DFT results

MACE-MPA-0 (machine-learned potential) run on Mg4SnO5 in I4/mmm finished: formation enthalpy = -2.25 eV/atom
r²SCAN run on Ga2Au4MgY in R-3m finished: formation enthalpy = -0.55 eV/atom
r²SCAN+rVV10 run on Sn5MnSe6 in C2/m finished: formation enthalpy = -0.49 eV/atom
r²SCAN+rVV10 run on Hg0.886Zn0.114Se in F-43m, random alloy finished: formation enthalpy = -0.29 eV/atom
PBEsol run on Ca5B3O9F in Cm finished: formation enthalpy = -3.06 eV/atom
r²SCAN run on Mg2Pd2Al in Immm finished: formation enthalpy = -0.65 eV/atom
r²SCAN run on Ga4RhLa in Pmma finished: formation enthalpy = -0.68 eV/atom
r²SCAN run on SrGdYO4 in Pnma, random mixed crystal finished: formation enthalpy = -3.57 eV/atom
r²SCAN run on Rb2NiAs2 in Cmcm finished: formation enthalpy = -0.52 eV/atom
SevenNet-0 (machine-learned potential) run on RuAg3 in P-6m2 finished: formation enthalpy = 0.31 eV/atom
r²SCAN run on VNb2Sb in Ama2 finished: formation enthalpy = -0.29 eV/atom
MACE-MPA-0 (machine-learned potential) run on GaAlBN3 in Imm2 finished: formation enthalpy = -0.79 eV/atom
r²SCAN run on Fe4CeB4 in P4_2/n finished: formation enthalpy = -0.31 eV/atom
r²SCAN run on Rh6Cr5Si in Immm finished: formation enthalpy = -0.32 eV/atom
PBEsol run on Hf3ZrTi2Au3Cu3 in Cmm2 (remark: doubtful: it relaxed to a cell whose proportions differ from the given one's by over 8%) finished: formation enthalpy = -0.34 eV/atom
r²SCAN run on HfAg2Na2Se4 in C2/m finished: formation enthalpy = -0.99 eV/atom
LDA run on Pb4SnTe5 in Immm (remark: doubtful: it includes the strain energy of another functional's geometry) finished: formation enthalpy = -0.37 eV/atom
PBEsol run on AlCu2Ti in P4/mmm finished: formation enthalpy = -0.21 eV/atom
r²SCAN+U run on NaCrU2O8 in Cmmm finished: formation enthalpy = -2.85 eV/atom
PBEsol run on vacancy-ordered double perovskite rubidium hexachlorozirconate finished: formation enthalpy = -2.04 eV/atom
r²SCAN run on CdZr3C2Te in P3m1 finished: formation enthalpy = -0.80 eV/atom
vdW-DF3-opt2 run on B2 YAu in Pm-3m finished: formation enthalpy = -0.92 eV/atom
r²SCAN run on MoTl2Se4 in I-42m finished: formation enthalpy = -0.48 eV/atom
r²SCAN run on GaNi4Lu in F-43m finished: formation enthalpy = -0.41 eV/atom
r²SCAN run on Ti5InAl4 in P4/mmm finished: formation enthalpy = -0.40 eV/atom
r²SCAN run on Mn0.75Fe0.25Sn2 in I4/mcm, random mixed crystal finished: formation enthalpy = 0.05 eV/atom
r²SCAN run on Nb5Se2 in I4/mmm finished: formation enthalpy = -0.52 eV/atom
r²SCAN run on Pu2BiRb3O9 in P3m1 finished: formation enthalpy = -2.28 eV/atom
LDA run on WVCN in P3m1 (remark: doubtful: it includes the strain energy of another functional's geometry) finished: formation enthalpy = -0.59 eV/atom
r²SCAN+U run on CuCoF4 in I4/mcm finished: formation enthalpy = -2.06 eV/atom
r²SCAN run on Na4SeO5 in I4 finished: formation enthalpy = -1.48 eV/atom
HSE06 run on In5As2Sb3 in R3m (remark: doubtful: it includes the strain energy of another functional's geometry) finished: formation enthalpy = -0.25 eV/atom